DFT results

MgMn2Si2 (space group I4/mmm)
functional: r²SCAN, with independent particles
imaginary refractive index k of the film at 193 nm: 2.01
thin-film refractive index (n) at λ = 193 nm: 1.65

Cu3Ta7O19 (space group P63/m)
functional: r²SCAN+U with the gap of HSE06, with independent particles
imaginary refractive index k of the film at 193 nm: 1.40
thin-film refractive index (n) at λ = 193 nm: 2.30

rucklidgeite (PbBi2Te4)
functional: r²SCAN+rVV10 with the gap of HSE06, with independent particles
imaginary refractive index k of the film at 193 nm: 1.02
thin-film refractive index (n) at λ = 193 nm: 1.22

La3Ga5O12 (space group Ia-3d)
functional: r²SCAN with the gap of HSE06, with independent particles
imaginary refractive index k of the film at 193 nm: 0.25
thin-film refractive index (n) at λ = 193 nm: 2.40

spinel LiTi2O4
functional: r²SCAN, with independent particles
imaginary refractive index k of the film at 193 nm: 0.75
thin-film refractive index (n) at λ = 193 nm: 2.42
layer thickness d (OD = 3, λ = 193 nm): 138 nm